Within PBE+D3(BJ), monoclinic ZrPtS₂Se₂ (Pm) is found to have a cell volume of 125.7 Å³, a number of formula units Z of 1 and a volume per atom of 20.94 Å³.
Within PBE, orthorhombic LaScO₃ (Pnma) is found to have a cell volume of 271.0 Å³ and a number of formula units Z of 4.
Ir3PtAl4 (Pmmm) was studied in HSE12s, where its conventional cell volume equals 108.1 Å³ and its number of formula units Z equals 1.
Within MACE-MPA-0 (machine-learned potential), tetragonal TiPtNiCd (I4̄m2) is found to have a conventional cell volume (8 atoms) of 123.0 Å³.
Within SevenNet-l3i5 (machine-learned potential), orthorhombic EuAu₂Ge₂ (Fmmm) is found to have a cell volume of 431.5 Å³ and a number of atoms in the cell of 20.
tetragonal Li₂SrSiTe₄ (I4̄2m) was studied in r2SCAN+rVV10, where its unit cell volume (Z = 2) equals 474.2 Å³ and its volume per atom equals 29.64 Å³.
Tl(NO3)3 (R-3c) was studied in HSE06, where its cell volume (hexagonal axes, Z = 6) equals 1449 Å³ and its volume per atom equals 18.58 Å³.
SnSi3O8 (R3m) was studied in revPBE, where its conventional cell volume (hexagonal axes) equals 730.2 Å³ and its number of atoms in the cell equals 36.